## BiO₆SbSn in P312, N dopant on an O site
r²SCAN with HSE06 band edges results
zero-phonon transition energy for electron capture by the q = 0 defect: 2.25 eV
structural relaxation energy after a defect of charge 0 captures an electron: 1.06 eV
mean phonon energy of the q → q − 1 electron-capture transition with q = 0: 45 meV
Huang–Rhys factor S (lower bound, electron capture, q = 0): 23.7
configuration-coordinate crossing-point barrier for electron capture by the 0 charge state: 0.33 eV
peak photon energy emitted if electron capture by the 0 charge state is radiative: 1.19 eV

## BBrN₂Sr₂ in R3̄m, temperature: 600 K
r2SCAN results
wavenumber below which modes carry 50% of the heat in a polycrystal with 100 nm grains: 70 cm⁻¹
wavenumber below which modes carry 90% of the heat in a polycrystal with 100 nm grains: 144 cm⁻¹